With r²SCAN+rVV10, we obtain for Cm ScAl₃N₄(010) [wurtzite (11-20)]/Pnma LaInO₃(110) a W_sep of 2.34 J/m^2, a smallest cross-interface atomic separation of 1.78 Å and a potential step due to the interface dipole of 0.20 eV. Calculations on Cu₂NaKTe₂ in P3̄m1 with MACE-MPA-0 (machine-learned potential) yield a heat of formation of -0.56 eV atom⁻¹. Calculations on FeCo3Ni2 in Cmmm with r²SCAN yield a B_0 of 207 GPa. Calculations on V₂AgO₆ in P1̄ (at 300 K) with r²SCAN yield a median v_g (heat carriers, lowest-κ direction) of 1.5 km/s and a median phonon scattering time for heat-carrying modes in the direction of poorest heat conduction of 3.6 ps. With r²SCAN, we obtain for distorted-rutile niobium dioxide in I4₁/a (at 600 K) a lattice contribution to the thermal conductivity parallel to a of 3.2 W/m·K, a lattice thermal conductivity κ_l in the b direction of 3.2 W/m·K and a c-axis lattice thermal conductivity of 4.1 W/m·K. Calculations on Ca2CdAsSb in Cmc21 (on the lattice of Ca2MgAsSb) with GGA-PBEsol (remark: without LO-TO splitting) yield an ω_max(Γ) of 218 1/cm. Calculations on holes in ordered SnTe₀.₂₅S₀.₇₅ in Pm with HSE06 + spin-orbit coupling yield an absolute Seebeck coefficient S(T = 600 K) at doping level N = 1e+18 cm⁻³ of 512 μV K⁻¹, an absolute Seebeck coefficient S(T = 600 K) at doping level N = 1e+19 cm⁻³ of 323 μV K⁻¹ and an absolute Seebeck coefficient S(T = 600 K) at doping level N = 1e+20 cm⁻³ of 127 μV K⁻¹. Calculations on Cu₄Mg₂Ca₃ in C2/m with r²SCAN yield a (ρλ)_max (worst transport axis) of 23.5 ×10⁻¹⁶ Ω m². With r²SCAN+U, we obtain for LiFeP₂O₇ (lithium iron(III) pyrophosphate) in P2₁ a valence-band hole effective mass at an angle of 4° to a of 8.9 m₀, a hole effective mass at 4° from the c* axis of 18 m₀ and a hole effective mass along b of 22 m₀. Calculations on 1T-SiTe2 in P-3m1 with r²SCAN+rVV10 yield a calculated band gap E_g of 0.00 eV. With r²SCAN, we obtain for GaMn₂ in Pnma (remark: metallic, and in good metals electrons carry most of the heat) a ratio of bulk to shear moduli (K/G) of 1.44, a longitudinal sound velocity v_L of 4.63 km/s, a transverse speed of sound of 2.78 km/s, an average sound velocity of 3.07 km/s, a characteristic Debye temperature Θ of 376 K and a minimum lattice thermal conductivity κ_min of 0.96 W/m·K. Calculations on Pu₂NpF₈ in C2/m with r²SCAN+U yield a net spin moment of 1.36 μ_B/atom.